At the r2SCAN level, BaCuInPd (R3m) shows a colour CIELAB (L*) of 75, a colour CIELAB (a*) of 0.00, a colour CIELAB (b*) of 4 and a colour CIELAB (C*) of 4.
At the r2SCAN level, Ga3RuY (Pm-3m) shows a colour CIELAB (L*) of 78, a colour CIELAB (a*) of -2, a colour CIELAB (b*) of 3 and a colour CIELAB (C*) of 4.
At the r2SCAN level, MgPd4 (I4/m) shows a colour CIELAB (L*) of 82, a colour CIELAB (a*) of 1, a colour CIELAB (b*) of 5 and a colour CIELAB (C*) of 5.
According to r2SCAN, MgAu7Al2 (I4/mmm) has a colour CIELAB (L*) of 92, a colour CIELAB (a*) of -1, a colour CIELAB (b*) of 5 and a colour CIELAB (C*) of 5.
According to r2SCAN, AgAu6La2 (P-3m1) has a colour CIELAB (L*) of 79, a colour CIELAB (a*) of 0.00, a colour CIELAB (b*) of 18 and a colour CIELAB (C*) of 18.
At the r2SCAN level, Ir5Mo4Zn (P4/mmm) shows a colour CIELAB (L*) of 83, a colour CIELAB (a*) of 0.00, a colour CIELAB (b*) of 0.00 and a colour CIELAB (C*) of 0.00.
According to r2SCAN+rVV10, In3Te4 (P-43m) has a colour CIELAB (L*) of 63, a colour CIELAB (a*) of -7, a colour CIELAB (b*) of -7 and a colour CIELAB (C*) of 10.
At the r2SCAN level, AlMgScZn (F-43m) shows a colour CIELAB (L*) of 76, a colour CIELAB (a*) of -1, a colour CIELAB (b*) of -6 and a colour CIELAB (C*) of 6.
According to r2SCAN, GaK (Pnma) has a colour CIELAB (L*) of 69, a colour CIELAB (a*) of -5, a colour CIELAB (b*) of -3 and a colour CIELAB (C*) of 6.
At the r2SCAN level, CuHfZn11 (C2/m) shows a colour CIELAB (L*) of 80, a colour CIELAB (a*) of 1, a colour CIELAB (b*) of -3 and a colour CIELAB (C*) of 3.
At the r2SCAN level, SrPt3Al9 (R32) shows a colour CIELAB (L*) of 72, a colour CIELAB (a*) of 0.00, a colour CIELAB (b*) of -3 and a colour CIELAB (C*) of 3.
At the r2SCAN level, Ba2RhZn2 (C2/m) shows a colour CIELAB (L*) of 79, a colour CIELAB (a*) of -1, a colour CIELAB (b*) of -1 and a colour CIELAB (C*) of 1.